## Ca(IO3)2·H2O [P21/c]
r²SCAN0 results
enthalpy of formation: -1.04 eV per atom
measured: formation enthalpy -309.1 kcal/mol for Ca(IO3)2(H2O)1 (298 K)

## Sr3Mg3Zn8 intermetallic [Immm, #71]
r2SCAN results
enthalpy of formation: -0.20 eV per atom